A neutral missing silicon atom (next to 1 Ge and 3 Sn) in ordered Si₀.₅Ge₀.₂₅Sn₀.₂₅ (P3m1) (36-atom cell) was studied in DFT-PBEsol, where its highest spin magnetic moment among all atomic sites equals 0.000 μ_B.